Computed values

We ran r2SCAN+rVV10, against HSE06's band edges on a Li_Mg center in Mg₃Se₂S [P-3m1] (remark: with a trapped carrier that spread in a larger cell) and found that its dopant acceptor level above the valence-band top is 0.38 eV and its defect's deepest level, from the nearer band edge is 0.38 eV.